First-principles data

r²SCAN with spin–orbit coupling gives CrMnCo2 (P4/mmm) a magnetization due to electron spin of 0.67 T.
LAK predicts that ordered In0.25Ga0.25Al0.5Sb (Amm2) has a theoretical energy gap of 0.64 eV.
PET-OMat-S (machine-learned potential) predicts that trigonal MgYAlPb$_2$ (#156) has an elastic constant C$_{44}$ of 19.00 GPa, a ν$_H$ of 0.316, a polycrystalline longitudinal elastic wave velocity v$_l$ of 3.311 km/s, a S-wave velocity of the polycrystalline material of 1.717 km/s and a θ$_D$ from the mean sound velocity of 189.0 K.
r²SCAN+rVV10 with HSE06 band edges predicts that F-43m GaP(110) on I-42d AgGaS2(110) (remark: this method missed its lab check) has a valence band step from AgGaS$_2$ to GaP of 0.61 eV and a conduction band step from AgGaS$_2$ to GaP of 0.55 eV.
DFT-r2SCAN predicts that KCuZnF6 (Imma) has a hole effective mass along a of 1.1 m_e, a c-axis hole effective mass of 4.1 m_e and a b-axis hole mass m$_h$,b of 8.5 m_e.
PBEsol with spin–orbit coupling gives CrB-type ThRu an intrinsic resistivity at 300 K of 33.0 uOhm cm.
DFT-r2SCAN predicts that tetragonal LaCu$_2$Ge$_2$ (#139) has a maximum phonon energy of 29 meV.
DFT-r2SCAN gives CaHfAs2 (R-3m) a Ca 3d PDOS at E$_F$ (states/eV/Ca atom) of 0.072, a Hf 5d PDOS at E$_F$ (states/eV/Hf atom) of 0.16, an As 4s PDOS at E$_F$ (states/eV/As atom) of 0.001 and an As 4p PDOS at E$_F$ (states/eV/As atom) of 0.087.
r²SCAN+rVV10 predicts that P63/mmc AuSn(10-11) on P63/mmc Ru(10-10), fit 2 has a W$_{sep}$ of 3.17 J m⁻², a shortest nearest-neighbor distance across the interface of 2.54 Å and a ΔΦ (AuSn relative to Ru) of -0.468 eV.
r²SCAN with hybrid band edges predicts that the a-Hf$_{0.6}$Ge$_{0.4}$O$_2$–GaN interface (remark: a learned potential made the glass; this method failed a lab check: barrier for electrons) has a conduction band step from GaN to Hf$_{0.6}$Ge$_{0.4}$O$_2$ of 1.644 eV.
DFT-r2SCAN predicts that a disordered solid solution of Ta$_2$B$_{0.75}$Co$_{0.25}$ (#140) has a ΔH$_f$ of -0.45 eV/atom.
DFT-r2SCAN predicts that monoclinic LiNb$_{18}$Ga$_{11}$ (#5) has a bulk modulus B of 172 GPa.